Computed values

YbCu<sub>2</sub>Mo<sub>3</sub>O<sub>12</sub> (P2<sub>1</sub>/m)
functional: r2SCAN+U
electric field gradient V<sub>zz</sub> at Cu: -9.60 ×10²¹ V/m²
EFG asymmetry (Cu): 0.73
magnitude of e²qQ/h at the Cu site: 51.1 MHz
max. NQR freq. (Cu): 27.7 MHz

CrCo<sub>5</sub>Ga<sub>4</sub> (P4/mmm)
functional: DFT-r2SCAN
electric field gradient V<sub>zz</sub> at Cr: -1.46 ×10²¹ V/m²
EFG asymmetry (Cr): 0.00
magnitude of e²qQ/h at the Cr site: 5.29 MHz
max. NQR freq. (Cr): 2.64 MHz

NaInNpBr<sub>6</sub> (P-31c)
functional: r2SCAN+U
electric field gradient V<sub>zz</sub> at Na: 0.109 ×10²¹ V/m²
EFG asymmetry (Na): 0.00
magnitude of e²qQ/h at the Na site: 0.273 MHz
max. NQR freq. (Na): 0.137 MHz
electric field gradient V<sub>zz</sub> at In: -0.154 ×10²¹ V/m²
EFG asymmetry (In): 0.00

Bi2GeO5 (Cmc21)
functional: DFT-r2SCAN
electric field gradient V<sub>zz</sub> at Bi: -45.5 ×10²¹ V/m²
EFG asymmetry (Bi): 0.47
magnitude of e²qQ/h at the Bi site: 464 MHz
max. NQR freq. (Bi): 75.9 MHz
electric field gradient V<sub>zz</sub> at Ge: -10.5 ×10²¹ V/m²
EFG asymmetry (Ge): 0.56